Calculations on a-Si0.8Ta0.2O1.53N0.38 on top of GaSb with dielectric-dependent PBE0 (remark: a learned potential made the glass; this method failed its lab check) yield a calculated insulator gap of 6.364 eV. With dielectric-dependent PBE0, we obtain for a-Nb0.5Ti0.5O1.37N0.59 on top of GaN (remark: a learned potential made the glass) a calculated insulator gap of 3.056 eV. With dielectric-dependent PBE0, we obtain for a-Ge0.8Si0.2O1.22N0.52 on top of MoS2 monolayer (remark: a learned potential made the glass; this method failed its lab check) a calculated insulator gap of 4.950 eV. With dielectric-dependent PBE0, we obtain for a-MgSiO3 on top of GaAs (remark: a learned potential made the glass; this method failed its lab check) a calculated insulator gap of 7.860 eV. With dielectric-dependent PBE0, we obtain for amorphous Hf0.6Sc0.4O1.8 on 4H-SiC (remark: a learned potential made the glass) a calculated insulator gap of 6.074 eV. With dielectric-dependent PBE0, we obtain for a-SiO1.45N0.36 on top of Si3Ge (remark: a learned potential made the glass; this method failed its lab check) a calculated insulator gap of 7.397 eV. Calculations on a-SrO on top of SiGe with dielectric-dependent PBE0 (remark: a learned potential made the glass; this method failed its lab check) yield a calculated insulator gap of 4.125 eV.